Task: estimate the DFT-r2SCAN result for the (101) surface of ThNi (Pnma) (remark: on (101), N next to Th, H to Ni and Th).
Answer: activation barrier E$_{a}$ for NH$_{3}$(ads) dissociation calculated with the r2SCAN functional 0.63 eV, NH$_{3}$ dissociated-state energy with the fragments next to each other (r2SCAN meta-GGA) -2.24 eV and r2SCAN transition-state energy for NH$_{3}$ dissociation -0.219 eV